With r2SCAN + spin-orbit coupling, we obtain for conduction-band electrons in In<sub>2</sub>CdSiAs<sub>4</sub> (space group I-42m, no. 121) (remark: The undoped crystal's own electrons and holes change the coefficient by 10 μV/K or more up to 10¹⁸ per cm³ at 900 K, and the second set's often at heavier doping and lower temperature too. Those values hang on the gap, and on giving electrons and holes the same relaxation time. r2SCAN usually makes a gap too narrow. HSE06 gives these bands a gap of 0.94 eV) a highest power factor over relaxation time (with a coefficient of at least 100 microvolt per K, 900 K) of 4.3 ×10¹⁰ W/(m K² s).

With HSE06 hybrid DFT, we obtain for AsP5 (space group Cm) a theoretical layer band gap of 1.58 eV.

With HSE06 hybrid DFT, we obtain for ErSb<sub>2</sub>O<sub>4</sub>Cl (space group P4/mmm, no. 123) (remark: 4f levels left out) a theoretical band gap of 1.8 eV.

Calculations on p-type transport in HgCs<sub>2</sub>Se<sub>2</sub> (space group Pbam, no. 55) with r2SCAN + spin-orbit coupling yield a Seebeck coefficient at 900 K (doping 1e+18 per cm³) of 792 μV/K, a Seebeck coefficient at 900 K (doping 1e+19 per cm³) of 594 μV/K, a Seebeck coefficient at 900 K (doping 1e+20 per cm³) of 396 μV/K and a Seebeck coefficient at 900 K (doping 1e+21 per cm³) of 200 μV/K.